DFT results

r2SCAN+rVV10 run on In2TeS4 [I4/m] finished: calculated bandgap energy = 1.85 eV
r2SCAN run on Zn5PdSr6 [Cmmm] finished: electric field gradient Vzz at Pd = -0.44 ×10²¹ V/m², asymmetry parameter of the electric field gradient at Pd = 0.26, Pd NQCC (absolute value) = 6.97 MHz, frequency of the uppermost Pd NQR line = 2.07 MHz
r2SCAN+rVV10 run on Th3CaN4 [Pm-3m], (110) surface plane finished: γ_surf = 1.67 J m-2
HISS run on Ni3Si [Fm-3m] finished: lowest zone-center optical phonon frequency (negative if imaginary) = 207.1 cm-1
r2SCAN+rVV10 and r2SCAN run on Rb2AgI3 [Pnma] finished: ν of the strongest IR band = 87 cm-1, intensity of the strongest infrared line = 47.1 km/mol, total integrated IR intensity = 230 km/mol, highest polar LO phonon frequency = 121 cm-1
r2SCAN+rVV10 run on Sn2Sb2Te4S [P-3m1] (remark: has imaginary modes) finished: softest phonon mode frequency (negative if unstable) = -29 cm-1
r2SCAN+rVV10 shifted to the HSE06 gap run on C13H20Br2O5 [P1] finished: refractive index at 589 nm at 22° to the c axis = 1.59, n (λ = 589 nm, E at 18° to a) = 1.64, refractive index for 589 nm light polarised at an angle of 39° to the b-axis = 1.68
r2SCAN run on CuMg2V2O8 [P21/c] finished: hull distance = 23 meV atom⁻¹, E_coh per atom = 5.48 eV/atom, volumetric mass density = 3.97 g/cc
r2SCAN+rVV10 run on InMgLiBr6 [P-31c] finished: hull distance = 25 meV atom⁻¹, E_coh per atom = 3.04 eV/atom, volumetric mass density = 4.33 g/cc
r2SCAN run on SnAuMgLi [F-43m], (111) surface plane, Mg termination above Au finished: vacuum work function = 3.50 eV
r2SCAN+U shifted to the HSE06 gap run on TlCrS2O8 [P-3] finished: refractive index n (λ → ∞) = 1.75, ε_inf = 3.08, refractive index at a wavelength of 589 nm = 1.78, long-wavelength birefringence = 0.008, Δn at 589 nm = 0.008, Abbe's number = 41
r2SCAN + spin-orbit coupling run on ordered Mg0.5Cd0.5Te [R3m], electrons in the conduction band finished: thermoelectric power at 600 K and a carrier density of 1e+18 cm⁻³ = -339 μV/K, thermoelectric power at 600 K and a carrier density of 1e+19 cm⁻³ = -158 μV/K, thermoelectric power at 600 K and a carrier density of 1e+20 cm⁻³ = -50 μV/K
r2SCAN+rVV10 run on amorphous Zr54La31Hf15 oxide (remark: a learned potential made the glass) finished: harmonic heat capacity at 100 K = 0.162 kJ/(kg K), harmonic heat capacity at 150 K = 0.243 kJ/(kg K), harmonic heat capacity at 200 K = 0.303 kJ/(kg K), harmonic heat capacity at 250 K = 0.346 kJ/(kg K), harmonic heat capacity at 300 K = 0.376 kJ/(kg K), harmonic heat capacity at 400 K = 0.414 kJ/(kg K)
r2SCAN run on BiSc4PSe2 [P2/m] finished: P 3p orbital occupancy per atom = 4.1, EF-referenced center of mass of the occupied P 3p partial DOS = -3.54 eV, Se 4p orbital occupancy per atom = 4.8, EF-referenced center of mass of the occupied Se 4p partial DOS = -4.75 eV
SevenNet-l3i5 (machine-learned potential) run on eta-Sn4Au [Ccce], shear strain of +1.8% between the [001] and [100] directions finished: total energy per atom referenced to zero strain = 0.209 meV atom⁻¹, τ = 0.139 GPa
r2SCAN with HSE06's shift run on glassy tantalum strontium oxide (Ta0.8Sr0.2O2.2) (remark: a learned potential made the glass) finished: calculated Tauc gap = 4.684 eV, refractive index (633 nm) = 1.992